Ag(110)/ML ZrSe2 junction by r²SCAN+rVV10 -> unrelaxed work of separation W_sep 0.895 J/m2, interlayer distance 2.37 Å, work function Φ of the contact 4.15 eV, sheet-induced vacuum level shift 0.879 eV
Co(10-10)/ML Bi2Se3 junction by r²SCAN+rVV10 (remark: the sheet didn't stay whole) -> unrelaxed work of separation W_sep 2.88 J/m2, interlayer distance 1.99 Å, work function Φ of the contact 4.82 eV, sheet-induced vacuum level shift 0.141 eV
monolayer BiOI on Pt(111) by r²SCAN+rVV10 -> unrelaxed work of separation W_sep 0.623 J/m2, interlayer distance 2.762 Å, work function Φ of the contact 5.834 eV, sheet-induced vacuum level shift -1.172 eV
IrO2(110)/ML GaS junction by r²SCAN+rVV10 -> unrelaxed work of separation W_sep 0.403 J/m2, interlayer distance 2.29 Å, work function Φ of the contact 5.98 eV, sheet-induced vacuum level shift -0.351 eV
PdTe2/ML BiOI junction by r²SCAN+rVV10 -> unrelaxed work of separation W_sep 0.231 J/m2, interlayer distance 3.63 Å, work function Φ of the contact 4.80 eV, sheet-induced vacuum level shift -0.110 eV
AuAl2(111)/ML phosphorene junction by r²SCAN+rVV10 (remark: the sheet didn't stay whole) -> unrelaxed work of separation W_sep 0.976 J/m2, interlayer distance 2.42 Å, work function Φ of the contact 4.42 eV
Mg(0001)/ML MoSi2N4 junction by r²SCAN+rVV10 -> unrelaxed work of separation W_sep 0.212 J/m2, interlayer distance 3.841 Å, work function Φ of the contact 3.889 eV, sheet-induced vacuum level shift -0.243 eV
monolayer MoSi2N4 on Mo(110) by r²SCAN+rVV10 -> unrelaxed work of separation W_sep 0.857 J/m2, interlayer distance 2.412 Å, work function Φ of the contact 4.861 eV, sheet-induced vacuum level shift -1.413 eV
Pb(111)/ML MoS2 junction by r²SCAN+rVV10 -> unrelaxed work of separation W_sep 0.448 J/m2, interlayer distance 3.227 Å, work function Φ of the contact 3.850 eV, sheet-induced vacuum level shift 0.690 eV
Ti3C2Cl2/ML HfS2 junction by r²SCAN+rVV10 -> unrelaxed work of separation W_sep 0.244 J/m2, interlayer distance 3.32 Å, work function Φ of the contact 4.523 eV, sheet-induced vacuum level shift 0.614 eV